Formula	Symmetry	Functional	Result
CaAl2Sb2O7	R-3	r²SCAN	self-trapping energy EST for electrons 0.32 eV; electron polaron level below the CBM 1.47 eV
Cs4KSnWO3F9	Pm	r²SCAN	self-trapping energy EST for electrons 1.62 eV; electron polaron level below the CBM 3.65 eV; EST (electron localised on a metal or metalloid) 1.62 eV
LiNbO3-type ZnTiO3	R3c	r²SCAN	self-trapping energy EST for electrons 0.45 eV; electron polaron level below the CBM 1.20 eV